First-principles data

r2SCAN+rVV10 gives AlSi₈As (space group R3m, #160) a κ_L along a at room temperature (BTE, r2SCAN) of 70.86 W/m-K, a lattice thermal cond. κ_latt ∥ b (T = 300 K, r2SCAN, Boltzmann eq.) of 70.86 W/m-K, a lattice thermal conductivity along [001] at room temperature obtained by solving the BTE with r2SCAN force constants of 28.94 W/m-K, a thermal-conductivity-weighted median phonon mean free path at room temperature from r2SCAN BTE calculations of 172.9 nm, an average LTC at room temperature excluding isotope scattering, from r2SCAN Boltzmann transport calculations of 59.22 W/m-K and a four-phonon contribution to the total scattering rate of heat-carrying phonons at room temperature (BTE, r2SCAN) of 8.0 %.